{"formula": "monoclinic K2Al(CO3)(PO4)", "sg": "P21/m", "xc": "DFT-r2SCAN", "ΔH_f [eV/atom]": -2.4}
{"formula": "orthorhombic Sr4Sn2Se9", "sg": "Pbam", "xc": "r2SCAN+rVV10", "ΔH_f [eV/atom]": -1.5}
{"formula": "Ba3Pb2ThO9", "sg": "P-3m1", "xc": "DFT-r2SCAN", "ΔH_f [eV/atom]": -2.5}
{"formula": "tetragonal La2Zn4AlGe3", "sg": "P-4m2", "xc": "DFT-r2SCAN", "ΔH_f [eV/atom]": -0.5}
{"formula": "trigonal Zn3HfTi2N6", "sg": "P3m1", "xc": "DFT-PBEsol", "ΔH_f [eV/atom]": -0.9}
{"formula": "monoclinic Rb3GdBr6", "sg": "C2/c", "xc": "DFT-r2SCAN", "ΔH_f [eV/atom]": -2.1}
{"formula": "rhombohedral Sc2MnMoO6", "sg": "R3", "xc": "BEEF-vdW", "remark": "doubtful: it includes the strain energy of another functional's geometry", "ΔH_f [eV/atom]": -2.6}
{"formula": "FeSb2", "sg": "Pnnm", "case": "no spin", "lab value": "FeSb2 (Pnnm): formation enthalpy = -15.1 kJ/mol (298 K)", "xc": "DFT-r2SCAN", "ΔH_f [eV/atom]": 0.1}
{"formula": "C16H10Fe4O12S4", "sg": "P-1", "xc": "r2SCAN+rVV10", "ΔH_f [eV/atom]": -0.5}
{"formula": "tetragonal Ag2GaBS4", "sg": "I-4", "xc": "r2SCAN+rVV10", "ΔH_f [eV/atom]": -0.5}
{"formula": "monoclinic TiZr5", "sg": "C2/m", "xc": "RPA@r2SCAN", "ΔH_f [eV/atom]": 0.1}
{"formula": "tetragonal PtAuZn2", "sg": "P4/mmm", "xc": "DFT-r2SCAN", "ΔH_f [eV/atom]": -0.4}